| crystal | space group | functional | result |
|---|---|---|---|
| Ba3LuRu2O9 | P63/mmc | r2SCAN meta-GGA | average on-site force constant of Ba 81 N/m; average on-site force constant of Lu 257 N/m; average on-site force constant of Ru 556 N/m; average on-site force constant of O 171 N/m |
| orthorhombic BaMnS2 | No. 63 | r2SCAN+rVV10 | average on-site force constant of Ba 70 N/m; average on-site force constant of Mn 122 N/m; average on-site force constant of S 103 N/m |
| monoclinic Cs2Ba2US6 | No. 12 | r2SCAN+rVV10 | average on-site force constant of Cs 28 N/m; average on-site force constant of Ba 80 N/m; average on-site force constant of U 333 N/m; average on-site force constant of S 84 N/m |
| monoclinic BiRuTe | No. 14 | r2SCAN meta-GGA | average on-site force constant of Bi 142 N/m; average on-site force constant of Ru 224 N/m; average on-site force constant of Te 190 N/m |
| tetragonal CuAlTe2 | No. 122 | r2SCAN+rVV10 | average on-site force constant of Cu 68 N/m; average on-site force constant of Al 137 N/m; average on-site force constant of Te 135 N/m |
| CaAuIn | Pnma | r2SCAN meta-GGA | average on-site force constant of Ca 55 N/m; average on-site force constant of Au 73 N/m; average on-site force constant of In 88 N/m |
| monoclinic Sr2InSbO6 | No. 14 | r2SCAN meta-GGA | average on-site force constant of Sr 113 N/m; average on-site force constant of In 279 N/m; average on-site force constant of Sb 585 N/m; average on-site force constant of O 185 N/m |
| monoclinic CuZnCoF6 | No. 15 | r2SCAN+U | average on-site force constant of Cu 197 N/m; average on-site force constant of Zn 184 N/m; average on-site force constant of Co 219 N/m; average on-site force constant of F 112 N/m |